Computed values

PET-MAD-S 1.6 (machine-learned potential) predicts that W3Mo in Pm-3m, #221 has a unit cell volume of 64.34 Å³ and a number of formula units Z of 1.
PBEsol predicts that Cs2BaZn2S4 in C2/m, #12 has a unit cell volume of 521.6 Å³, a number of atoms in the cell of 18 and a volume per atom of 28.98 Å³.
r²SCAN+rVV10 gives BaCa2ZnSe4 in Cmcm a unit-cell volume (Z = 4) of 862.7 Å³.
PBE gives Gd2ScAs2 in P4/mbm, #127 a unit cell volume (10 atoms) of 233.9 Å³ and a volume per atom of 23.39 Å³.
HSE06+D3 predicts that BeTe2O3F4 in Pmn21 has a unit cell volume (Z = 2) of 278.4 Å³.
PBEsol predicts that Hf2Pd3Ag in P4mm has a volume of the conventional unit cell (Z = 1) of 101.1 Å³ and a volume per atom of 16.84 Å³.
r2SCAN gives ErHfN2 in P63/mmc, #194 a unit-cell volume of 100.9 Å³ and a number of atoms in the cell of 8.
r2SCAN gives Au4SbPBi2 in I-4 a cell volume V of 407.9 Å³ and a number of formula units Z of 2.